Calculated properties

formula & space group & method & result \\
\hline
ZrSi$_3$Ge$_4$ & #156 & PBE & cell volume V 189.8 Å³; number of formula units Z 1 \\
Al$_7$Co$_2$Fe$_2$ & #12 & MACE-MPA-0 (machine-learned potential) & cell volume V 289.5 Å³; number of atoms in the cell 22; volume per atom 13.16 Å³ \\
BiSi$_2$NbO$_8$ & #119 & r2SCAN & cell volume V (24 atoms) 277.5 Å³; volume per atom 11.56 Å³ \\
In$_2$Ag$_4$Ca$_3$ & #12 & r2SCAN & cell volume V (Z = 2) 443.3 Å³ \\
iron(II) fluoride (FeF$_2$) & #136 & PBEsol & cell volume V 71.05 Å³; number of formula units Z 2 \\
Bi$_2$La$_8$Sb$_3$AsTe$_2$ & #2 & PBEsol & cell volume V (Z = 1) 529.7 Å³; volume per atom 33.11 Å³ \\
V$_2$Hf$_3$Si$_3$C & #193 & r²SCAN+rVV10 & cell volume V (Z = 2) 258.1 Å³ \\
beta-antimony tribromide & - & r²SCAN+rVV10 & cell volume V 531.8 Å³; number of formula units Z 4 \\
TaTlCsCl$_6$ & #156 & r²SCAN-L & cell volume V 254.9 Å³; number of formula units Z 1; volume per atom 28.33 Å³ \\
H$_2$BrI & #8 & r²SCAN+rVV10 & cell volume V (Z = 2) 199.9 Å³ \\
ScFe5Al7 & Imm2 & r2SCAN & cell volume V 365.6 Å³; number of atoms in the cell 26 \\
NiPt$_2$Fe & #10 & PBEsol & cell volume V (4 atoms) 53.11 Å³ \\
ilmenite-type MgGeO3 & R-3 & r2SCAN & cell volume V (hexagonal axes) 291.0 Å³; number of formula units Z 6; volume per atom 9.700 Å³ \\
CdI2-type magnesium iodide & - & r²SCAN+D3(BJ) & cell volume V (Z = 1) 102.9 Å³; volume per atom 34.30 Å³ \\
AlNi$_3$Te$_4$ & #121 & PET-OMat-S (machine-learned potential) & cell volume V 397.8 Å³; number of formula units Z 2 \\
InMg$_3$ & #194 & PBEsol & cell volume V 176.3 Å³; number of formula units Z 2 \\